orthorhombic Tl2MgTe2 [Ibam, orthorhombic] by r2SCAN+rVV10 => average atomic basin volume of thallium from Bader analysis 34.1 Å^3, average atomic basin volume of magnesium from Bader analysis 6.9 Å^3, average atomic basin volume of tellurium from Bader analysis 48.4 Å^3
monoclinic Cd4Mg6TeS3Se6 [Pm, monoclinic] by hybrid DFT (HSE06) => calculated bandgap energy 2.19 eV
cubic Ti6Fe7Al16 [Fm-3m, cubic] by r2SCAN+DMFT at 600 K with a fixed double counting => spectral weight on magnetic ions normalised to the total at the poorer edge of the DMFT energy gap, assigned 0 if there is no gap or a broad band sets it 0.00 %
monoclinic Y4BiAsTe2 [P2/m, monoclinic] by r2SCAN+rVV10 => Y 4d orbital occupancy per atom 2.1, Bi 6s orbital occupancy per atom 1.5, centroid of the occupied Bi 6s PDOS (E_F = 0) -11.54 eV, Bi 6p orbital occupancy per atom 3.8, centroid of the occupied Bi 6p PDOS (E_F = 0) -2.93 eV, As 4s orbital occupancy per atom 1.5
orthorhombic In2O3 [Pbca, orthorhombic], at 600 kelvin by DFT (r2SCAN) => median phonon mean free path for heat conduction 35 nm, median speed of heat-carrying phonons 2.9 km s⁻¹, median lifetime of heat-carrying phonons 11 ps
hexagonal ZrNi3Ge2 [P63/mmc, hexagonal] by DFT (PBEsol) => B_0 175 GPa
Y6As3TeS2 [C2/m] by DFT (r2SCAN) => L* 51, CIE 1976 a* coordinate -5, color parameter b* -13, chroma in the CIE L*a*b* colour space 14
orthorhombic Ba4PdAu3 [Pmm2, orthorhombic] by DFT (r2SCAN) => volume-specific absorption cross-section σ_abs/V of a small sphere in H₂O (400–700 nm) 27 μm²/μm³, volume-specific absorption cross-section σ_abs/V of a small sphere in H₂O (700–1350 nm) 11 μm²/μm³